{"formula": "film of hexagonal Re(10-10) on tetragonal CuGaTe2(110)", "xc": "r2SCAN+rVV10", "shortest nearest-neighbour distance across the interface [Å]": 2.55, "interface dipole [eV]": 0.371}
{"formula": "film of anti-ThCr2Si2-type Gd2BiO2(101) on orthorhombic ZnSiN2(010)", "xc": "r2SCAN+rVV10", "shortest nearest-neighbour distance across the interface [Å]": 1.66, "interface dipole [eV]": -1.99}
{"formula": "film of face-centered cubic Au(100) on triclinic In4Sn3O12(001)", "xc": "r2SCAN+rVV10", "shortest nearest-neighbour distance across the interface [Å]": 2.23, "interface dipole [eV]": -0.51}
{"formula": "film of tetragonal CuGaS2(110) on rhombohedral GeTe(11-20)", "xc": "r2SCAN+rVV10", "shortest nearest-neighbour distance across the interface [Å]": 2.40, "interface dipole [eV]": 0.42}
{"formula": "film of fcc Cu(111) on tetragonal InGaSb2(100) [zincblende (110)]", "xc": "r2SCAN+rVV10", "shortest nearest-neighbour distance across the interface [Å]": 2.45, "interface dipole [eV]": 0.466}
{"formula": "Cmcm ZrSi2(010) on P63mc AlN(11-20)", "xc": "r2SCAN+rVV10", "shortest nearest-neighbour distance across the interface [Å]": 2.18}
{"formula": "Cmce CoGe2(201) on R-3m Cs2O(10-14)", "xc": "r2SCAN+rVV10", "shortest nearest-neighbour distance across the interface [Å]": 1.78, "interface dipole [eV]": 3.27}
{"formula": "I-42d MgGeP2(001) on F-43m BeTe(100), fit 2", "xc": "r2SCAN+rVV10", "smallest atom-to-atom distance between the two slabs [Å]": 2.15}
{"formula": "I4/mmm ZrH2(112) on Fd-3m ZnFe2O4(110)", "xc": "r2SCAN+rVV10", "shortest nearest-neighbour distance across the interface [Å]": 1.82, "interface dipole [eV]": -1.94}
{"formula": "I4/mcm Co2B(211) on R-3m KLaO2(10-14)", "xc": "r2SCAN+rVV10", "shortest nearest-neighbour distance across the interface [Å]": 1.39, "interface dipole [eV]": 3.47}
{"formula": "film of tetragonal NbAs(103) on orthorhombic ThSe2(001)", "xc": "r2SCAN+rVV10", "shortest nearest-neighbour distance across the interface [Å]": 2.65, "interface dipole [eV]": 0.35}
{"formula": "film of cubic TiN(100) on β-TeO3(10-11)", "xc": "r2SCAN+rVV10", "shortest nearest-neighbour distance across the interface [Å]": 1.66, "interface dipole [eV]": -1.51}
{"formula": "film of CsCl-type TiTc(100) on cubic CdTe(100)", "xc": "r2SCAN+rVV10", "shortest nearest-neighbour distance across the interface [Å]": 2.64, "interface dipole [eV]": 0.00}
{"formula": "film of face-centered cubic Ag(110) on rhombohedral RhF3(10-14)", "xc": "r2SCAN+rVV10", "shortest nearest-neighbour distance across the interface [Å]": 2.27, "interface dipole [eV]": -3.11}
{"formula": "film of orthorhombic YGe(001) on SiO2(100) (I-42d)", "xc": "r2SCAN+rVV10", "shortest nearest-neighbour distance across the interface [Å]": 2.16}
{"formula": "film of orthorhombic Nb3B4(101) on C-type Lu2O3(110)", "xc": "r2SCAN+rVV10", "shortest nearest-neighbour distance across the interface [Å]": 1.97, "interface dipole [eV]": 1.78}